Task: estimate the r2SCAN result for CaTiO3 (space group P21/c) (at 600 kelvin).
Answer: wavenumber below which modes carry 50% of the heat in a polycrystal with 100 nm grains 80 1/cm and wavenumber below which modes carry 90% of the heat in a polycrystal with 100 nm grains 357 1/cm

Task: estimate the r2SCAN with HSE06 band edges result for a vacant Ca site (VCa) in Ca2Ge (space group Fm-3m) (at the defect's most favorable μ limit) (remark: further charges may be stable).
Answer: formation energy E_f of the defect with charge +2 for a Fermi level at the top of the valence band 1.90 eV, formation energy E_f of the defect with charge +1 for a Fermi level at the top of the valence band 2.76 eV, formation energy E_f of the defect with charge 0 for a Fermi level at the top of the valence band 2.80 eV, formation energy E_f of the defect with charge -1 for a Fermi level at the top of the valence band 3.15 eV and formation energy E_f of the defect with charge -2 for a Fermi level at the top of the valence band 3.62 eV

Task: estimate the r2SCAN+rVV10 result for SbPCl4F6 (space group P4/n).
Answer: ΔE(VB1–VB2) 0.00 eV

Q: What does r2SCAN give for Sc3OsO (space group Cmcm)?
A: The E_f is -1.53 eV per atom.

Task: estimate the r2SCAN result for a neutral vacant Mg site (VMg) in La6Mg23Sb (space group Fm-3m) (Wyckoff site 32f, x = 0.12, y = 0.12, z = 0.12, Mg-rich chemical potential).
Answer: formation energy 1.23 eV

Q: What does r2SCAN+U give for GeVO(PO4) (space group P-1)?
A: The stiffness coefficient c45 is 8.7 GPa, the stiffness coefficient c46 is 0.6 GPa and the stiffness coefficient c56 is 1.7 GPa.

Q: What does r2SCAN with HSE06 band edges give for an Al-on-Si antisite (AlSi) in Al2SiO5 (space group Pnnm) (at the defect's most favorable μ limit)?
A: The formation energy E_f of the defect with charge +1 for a Fermi level at the top of the valence band is 1.27 eV, the formation energy E_f of the defect with charge 0 for a Fermi level at the top of the valence band is 1.44 eV and the formation energy E_f of the defect with charge -1 for a Fermi level at the top of the valence band is 3.46 eV.

Q: What does r2SCAN+U give for FrPuSbO6 (space group Imma)?
A: The absolute value of the spin moment μ_S at the Pu site (SOC included) is 1.97 Bohr magnetons.

Task: estimate the r2SCAN result for the (100) surface of Nb8In (space group I4/mmm).
Answer: surface energy 2.20 J m-2

Q: What does r2SCAN give for Mg4Pd2InAl (space group P-6m2)?
A: The computed band-gap energy is 0.00 eV.

Task: estimate the r2SCAN+rVV10 result for SrLaPd (space group Pnma).
Answer: ρ_calc 6.04 g/cm³, formation energy ΔE_cp relative to the most competing phases 87 meV atom⁻¹, atomisation energy per atom 3.99 eV per atom and DOS at E_F 0.87 per eV per atom

Q: What does r2SCAN+rVV10 give for PbSn3Cl8 (space group Pm-3m)?
A: The E_hull is 63 meV atom⁻¹, the atomisation energy per atom is 3.22 eV per atom, the ρ_calc is 4.29 g/cm³ and the energy of formation including the spin-orbit interaction is -1.180 eV per atom.

Task: estimate the r2SCAN+rVV10 result for Rb3TlPu3Se8 (space group R-3m).
Answer: plutonium 5f occupation number per atom 5.1, occupied Pu 5f band centre relative to E_F -1.27 eV, selenium 4p occupation number per atom 4.6 and occupied Se 4p band centre relative to E_F -2.25 eV

Task: estimate the r2SCAN+U result for VSb2O5 (space group Pnma).
Answer: electron mass parallel to the a-axis 0.86 m_0, effective mass of electrons along the crystallographic c axis 1.2 m_0 and conduction-band effective mass along b 4.9 m_0

Q: What does r2SCAN give for FeNi (space group P-6m2)?
A: The PDOS(E_F) of iron 3d orbitals per eV per atom of Fe is 0.49 and the PDOS(E_F) of nickel 3d orbitals per eV per atom of Ni is 0.54.

Q: What does r2SCAN give for Y3AcAu4Sn4 (space group P-43m)?
A: The E_f is -0.91 eV per atom.

Task: estimate the r2SCAN+rVV10 shifted to the HSE06 gap result for Sr5Bi2O2 (space group P4/mmm).
Answer: n_∞ 2.73, electronic contribution to the dielectric constant 7.43, optical constant n at 589 nm 3.18, zero-frequency electronic birefringence Δn(0) 0.207, Δn(589 nm) 0.072 and lowest photon energy with direct absorption coefficient α_dir ≥ 1 μm⁻¹ 1.42 eV

Task: estimate the r2SCAN+rVV10 result for C10H20CuN2O4 (space group P1).
Answer: electric field gradient V_zz at Cu -6.68 ×10²¹ V/m², η of the EFG at Cu 0.67, size of the Cu NMR quadrupolar coupling C_Q 35.5 MHz and highest-frequency Cu NQR line 19.1 MHz

Task: estimate the r2SCAN with HSE06 band edges result for F at the O position (FO) in TaON (space group C2/m) (crystallographic site 4i, (x, y, z) = (0.14, 0, 0.51)) (remark: further charges may be stable).
Answer: trap level E_t − E_v (+/0) 3.36 eV and donor ionization energy (+/0) 0.01 eV

Q: What does r2SCAN give for BaPt2Al5 (space group Immm)?
A: The volume is 20.0 A^3/atom.

Task: estimate the r2SCAN result for RuRhZnSb (space group F-43m).
Answer: PDOS(E_F) of ruthenium 4d orbitals per eV per atom of Ru 0.77, PDOS(E_F) of rhodium 4d orbitals per eV per atom of Rh 0.53, PDOS(E_F) of zinc 3d orbitals per eV per atom of Zn 0.006, PDOS(E_F) of antimony 5s orbitals per eV per atom of Sb 0.088 and PDOS(E_F) of antimony 5p orbitals per eV per atom of Sb 0.18

Q: What does r2SCAN give for the SrFe2P2(101) surface (space group I4/mmm) (outermost layer half a plane of Sr, subsurface Fe)?
A: The on-site magnetic moment μ of the outermost Fe atoms is 2.51 Bohr magnetons.

Q: What does r2SCAN give for La3Pt4Si2 (space group C2/m)?
A: The real part ε_1 of the complex permittivity for 633 nm light is -5.0 and the imaginary part of the relative permittivity at 633 nm is 13.

Task: estimate the r2SCAN+rVV10 result for SrAu2Se2 (space group I41/amd).
Answer: max. phonon frequency 257 1/cm and frequency of the uppermost LO branch as q → 0 257 1/cm

Task: estimate the r2SCAN+rVV10 result for AgInAl4Se8 (space group C2).
Answer: E_hull 1 meV atom⁻¹, atomisation energy per atom 3.89 eV per atom and ρ_calc 4.52 g/cm³

Task: estimate the rev-vdW-DF2 result for C4Br2F6Te (space group C2/c) (under an applied pressure of 1.5 GPa).
Answer: m_h* (harmonic average over directions) 1.731 m_0

Q: What does r2SCAN give for PbPa2O6 (space group P-3m1) (at 300 K)?
A: The frequency ω at which the normalized cumulative κ_L reaches 50% is 70 1/cm and the frequency ω at which the normalized cumulative κ_L reaches 90% is 383 1/cm.

Q: What does r2SCAN give for Ba2PdAu3Ge4 (space group P-4m2)?
A: The size of the Pd NMR quadrupolar coupling C_Q is 67.4 MHz and the highest-frequency Pd NQR line is 20.2 MHz.

Task: estimate the PBEsol result for Na3Hg2In3Te8 (space group P-4).
Answer: conduction-band effective mass 0.10 m_0

Q: What does TASK give for Fe2In (space group P-3m1)?
A: The magnetic moment per atom is 1.77 μB/atom.

Task: estimate the r2SCAN with HSE06 band edges result for a Ge interstitial (Ge_i) in Ag2GeO3 (space group P212121) (in equilibrium with the host's decomposition products) (remark: further charges may be stable).
Answer: defect formation energy at mid-gap 4.67 eV

Q: What does r2SCAN give for the (110) surface of Hf2Zr2CuAu (space group P4/mmm)?
A: The surface energy is 1.94 J m-2.